Calculated properties

| Compound | Space group | Case | Method | Frequency of the lowest Γ-point optical mode (negative values denote imaginary frequencies) [1/cm] |
|---|---|---|---|---|
| Ac₄N₂Se₃ | C2/m | on the lattice of Ac4N2S3 | HSE06 | 56.31 |